formula  space group  functional  remark  result
SnBiCl5  #176  r2SCAN+rVV10  -  cell volume V 373.1 Å³; number of formula units Z 2
NiMoTiHf  #216  r2SCAN+rVV10  -  volume of the unit cell 247.9 Å³; number of atoms in the cell 16
In5NiY3  #189  PBEsol  -  unit cell volume 204.6 Å³; number of formula units Z 1
LiSc2Cl6  R3  r²SCAN  -  conventional cell volume (hexagonal axes) 624.5 Å³; number of formula units Z 3
PbPa2C  #164  r²SCAN  -  unit cell volume (Z = 1) 87.16 Å³; volume per atom 21.79 Å³
Hf2LaNaO6  #121  MACE-MPA-0 (machine-learned potential)  -  unit cell volume 269.6 Å³; number of atoms in the cell 20
Ba2CrNpO6  Fm-3m  r2SCAN+U  -  unit cell volume 572.8 Å³; number of atoms in the cell 40
BaPbF4  P4/mmm  r2SCAN+rVV10  -  cell volume (Z = 1) 109.4 Å³
CdYCsSe3  #63  AM05  -  volume of the unit cell (Z = 4) 762.0 Å³
ZnAg2Cl4  #121  PET-OMat-S+D3(BJ) (machine-learned potential)  doubtful: it relaxed to a cell whose proportions differ from the given one's by over 8%  unit cell volume (14 atoms) 360.9 Å³
NiAsTe  Pmn21  r²SCAN  -  unit cell volume 116.6 Å³; number of formula units Z 2
K2AgRhH6  P-3m1  PBEsol  -  cell volume V 147.5 Å³; number of atoms in the cell 10
SnRa4I4  #12  r2SCAN+rVV10  -  cell volume V (Z = 2) 889.6 Å³; volume per atom 49.42 Å³
In3GaAs2Sb2  R3m  PET-OMAD-S (machine-learned potential)  -  unit cell volume (hexagonal axes) 717.2 Å³; number of formula units Z 3
lithium nickel oxide  #141  PBE  -  unit cell volume (16 atoms) 133.9 Å³
Cu6La2Sr  #191  LDA  -  unit cell volume 174.8 Å³; number of atoms in the cell 9
Rh2O3(III)-type indium oxide  -  PET-OMat-S (machine-learned potential)  -  unit cell volume 522.2 Å³; number of formula units Z 8
cadmium metaborate  #66  SCAN+rVV10  -  conventional cell volume 260.6 Å³; number of atoms in the cell 28; volume per atom 9.305 Å³
Pt2SSe3  #10  LDA  -  volume of the conventional unit cell (12 atoms) 230.9 Å³
KNaNb2O6  Imm2  r²SCAN  -  cell volume (20 atoms) 254.8 Å³
ScGa2AlN4  Cmmm  PBEsol  -  volume of the conventional unit cell 153.6 Å³; number of formula units Z 2; volume per atom 9.601 Å³
Al3PAs2  Imm2  PET-OMat-S (machine-learned potential)  -  unit cell volume 271.2 Å³; number of atoms in the cell 12
PbHgSr  #186  r2SCAN+rVV10  -  unit cell volume (Z = 2) 178.4 Å³
Cu2AlPt  #119  PBE  -  unit cell volume 107.1 Å³; number of atoms in the cell 8
Ti2NbSb  P4/mmm  MACE-MPA-0 (machine-learned potential)  -  unit cell volume 73.33 Å³; number of formula units Z 1
ReVF6  #148  r2SCAN+U  -  unit-cell volume (hexagonal axes) 328.6 Å³; number of formula units Z 3; volume per atom 13.69 Å³
ReKH2Br8  #2  r2SCAN+rVV10  -  volume of the unit cell 345.8 Å³; number of formula units Z 1; volume per atom 28.82 Å³
GaAgMg2Te4  #121  LDA  -  unit-cell volume 489.5 Å³; number of formula units Z 2; volume per atom 30.59 Å³
Mg2CdZnTe4  Cm  PBEsol  -  volume of the conventional unit cell 515.1 Å³; number of atoms in the cell 16; volume per atom 32.19 Å³
NiRu2W  #123  MACE-MPA-0 (machine-learned potential)  -  conventional cell volume (4 atoms) 54.10 Å³
strontium zirconate  #15  r2SCAN+D3(BJ)  -  cell volume 616.9 Å³; number of formula units Z 8
Ru2LaGeP  #107  LDA  -  unit cell volume 171.6 Å³; number of formula units Z 2